First-principles data

Formula; Space group; Theory; Result
orthorhombic CuSbSCl2; Cmcm; HSE06+D3; "conventional cell volume 409.2 Å³; number of atoms in the cell 20"
trigonal ordered In0.375Ga0.25Al0.375N; P3m1; SevenNet-0 (machine-learned potential); "volume of the unit cell (16 atoms) 205.7 Å³; volume per atom 12.85 Å³"